Computed values

| crystal | symmetry | method | result |
|---|---|---|---|
| Ba2LaGaTe5 | P-1, no. 2 | r2SCAN+rVV10 | volume of the conventional unit cell (18 atoms) 660.4 Å³; volume per atom 36.69 Å³ |
| RbCaI3 | R3c | r2SCAN+rVV10 | volume of the conventional unit cell (hexagonal axes) 1314 Å³; number of formula units Z 6 |
| CuSe | P4/nmm, no. 129 | vdW-DF-cx | volume of the conventional unit cell 74.91 Å³; number of formula units Z 2 |
| La5YP2As4 | C2/m, no. 12 | DFT (PBEsol) | volume of the conventional unit cell (Z = 2) 650.8 Å³ |